Simulation summary

With r²SCAN, we obtain for HfPtAu (space group I4mm, #107) a minimum Hf–Pt interatomic distance of 2.80 angstrom and a minimum Pt–Au interatomic distance of 2.82 angstrom.

With r2SCAN+U, we obtain for RbMnCl3·2H2O (space group P-1, #2) a minimum O–H interatomic distance of 0.97 angstrom, a minimum Mn–O interatomic distance of 2.16 angstrom, a minimum H–Cl interatomic distance of 2.18 angstrom and a minimum Rb–Cl interatomic distance of 3.27 angstrom.

With r2SCAN+U, we obtain for Na2CrH2F8 (space group C2/m, #12) a minimum H–F interatomic distance of 0.97 angstrom, a minimum Cr–F interatomic distance of 1.81 angstrom and a minimum Na–F interatomic distance of 2.34 angstrom.

Calculations on AgAlTeS (space group I2_12_12_1, #24) with r2SCAN+rVV10 yield a minimum Al–S interatomic distance of 2.27 angstrom, a minimum Al–Te interatomic distance of 2.59 angstrom and a minimum Ag–S interatomic distance of 2.61 angstrom.

Calculations on CaAu2 (space group Imma, #74) with r²SCAN yield a NN Au–Au separation of 2.71 angstrom and a minimum Ca–Au interatomic distance of 3.18 angstrom.

Calculations on C12H10N2O3 (space group P-1) with r2SCAN+rVV10 yield a minimum C–H interatomic distance of 1.08 angstrom, a minimum O–N interatomic distance of 1.23 angstrom, a minimum C–O interatomic distance of 1.32 angstrom, a minimum C–N interatomic distance of 1.33 angstrom and a NN C–C separation of 1.38 angstrom.

Calculations on La2Ni3AlSi4 (space group P-4m2) with r²SCAN yield a minimum Ni–Si interatomic distance of 2.35 angstrom, a minimum Al–Si interatomic distance of 2.50 angstrom and a minimum La–Si interatomic distance of 3.11 angstrom.

Calculations on LaCm4N5 (space group I4, #79) with r²SCAN yield a nearest-neighbour distance d(Cm–N) of 2.40 angstrom and a minimum La–N interatomic distance of 2.53 angstrom.

With r²SCAN, we obtain for La2BiO5 (space group P2_1/c, #14) a minimum Bi–O interatomic distance of 2.09 angstrom and a minimum La–O interatomic distance of 2.35 angstrom.

Calculations on Zn2Ga5Al2 (space group Ima2) with r²SCAN yield a minimum Zn–Ga interatomic distance of 2.61 angstrom, a minimum Ga–Al interatomic distance of 2.66 angstrom and a NN Ga–Ga separation of 2.66 angstrom.

Calculations on K6IBr3Cl2 (space group C2/m) with r2SCAN+rVV10 yield a minimum K–Br interatomic distance of 3.16 angstrom, a minimum K–Cl interatomic distance of 3.18 angstrom and a minimum K–I interatomic distance of 3.38 angstrom.

With r²SCAN, we obtain for Sc2ZrZn6 (space group P6/mmm, #191) a NN Zn–Zn separation of 2.48 angstrom, a minimum Sc–Zn interatomic distance of 2.95 angstrom and a minimum Zr–Zn interatomic distance of 2.95 angstrom.